Computed values

According to PBEsol on HSE06 bands, electrons in ZrSe3 (P21/m) (remark: Along at least one direction, the mobility isn't converged) has a drift mobility at 300 K of 52 cm²/(V s), a weighted mobility at 300 K of 56 cm²/(V s), a diffusion coefficient at 300 K of 1.3 cm²/s, a momentum relaxation time at 300 K of 12 fs, a conductivity mass at 300 K of 0.40 m_e and a density of states mass of all valleys at 300 K of 1.0 m_e.

According to r2SCAN meta-GGA, rhombohedral CaCo<sub>3</sub>Si<sub>7</sub> (R-3c) has a nearest neighbours (Co–Si) of 2.31 Å and a nearest neighbours (Ca–Co) of 2.94 Å.

According to r2SCAN meta-GGA, Sr6Pd2Au (P-31m) has a resistivity times mean free path along worst axis of 44.5 ×10⁻¹⁶ Ω m².

At the r2SCAN meta-GGA level, Mo3Co2N (P4132) shows a field gradient Vzz (Mo) of 8.80 ×10²¹ V/m², a field gradient's asymmetry (Mo) of 0.33, a quadrupole coupling size (Mo) of 4.68 MHz, a highest NQR line (Mo) of 1.38 MHz, a field gradient Vzz (Co) of -0.46 ×10²¹ V/m² and a field gradient's asymmetry (Co) of 0.00.

At the r2SCAN meta-GGA level, rhombohedral BiS<sub>3</sub>Sc (R3c) shows a refractive indices for light polarised (across c) of 3.073 and a refractive indices for light polarised (along c) of 2.975.

According to r2SCAN meta-GGA, tetragonal AlIn<sub>3</sub>Sr<sub>2</sub>Zn<sub>4</sub> (P-4m2) has an absorption of a small sphere in water (400 to 700 nm) of 15 μm²/μm³ and an absorption of a small sphere in water (700 to 1350 nm) of 7.0 μm²/μm³.

At the r²SCAN+rVV10 level, Sc3S2 (R-3m) shows a largest atomic moment of 0.23 μB, a magnetisation of 0.12 T, a size of the spin polarisation at Fermi level of 37 % and a lead of parallel spins over the best other order of 5 meV per magnetic atom.

According to r²SCAN+U, Li2MnNpO6 (P1) has a mean spins with what they induce (Mn) of 4 μB.

According to r2SCAN meta-GGA, trigonal MnO<sub>6</sub>RhSr (P312) (remark: without LO-TO splitting) has a highest zone-center phonon frequency of 673 cm⁻¹.

According to r2SCAN meta-GGA, cubic RhScZn<sub>4</sub> (F-43m) has an energy above hull of 0.0 meV/atom, a cohesive energy of 3.10 eV/atom and a density of 7.90 g/cm³.

According to DFT (PBEsol), tetragonal Pt<sub>2</sub>RuV (P4/mmm) (lattice parameters set to VFePt<sub>2</sub> values) has a lowest optical phonon at the zone centre (negative if imaginary) of 96.95 cm⁻¹.

At the r2SCAN meta-GGA level, monoclinic Mg<sub>3</sub>S<sub>8</sub>Sc<sub>4</sub> (C2/m) shows a permittivity at 633 nm (ε1) of 2.9 and a permittivity at 633 nm (ε2) of 0.99.

According to r²SCAN+rVV10, amorphous Zn74W20In6 oxide (remark: a learned potential made the glass) has a density of 5.93 g/cm³.

At the DFT (PBEsol) level, Pd12AuSn3 (P4/mmm) shows a volume of 16 Å³ per atom.

According to r²SCAN+rVV10, Rb2Sc2Bi2S (I4/mmm) has a wavelength (dip in reflectance) of 630 nm and a reflectance (dip in reflectance) of 31 %.

At the r2SCAN meta-GGA level, rhombohedral Ba<sub>4</sub>NbO<sub>12</sub>Pd<sub>3</sub> (R-3m) shows a plasma frequency of 0.78 eV, a rms Fermi velocity of 1.41 ×10⁵ m/s, a resistivity times mean free path of 124 ×10⁻¹⁶ Ω m², a lowest plasma frequency of 0.56 eV, a highest plasma frequency of 0.87 eV and a resistivity times mean free path along best axis of 106 ×10⁻¹⁶ Ω m².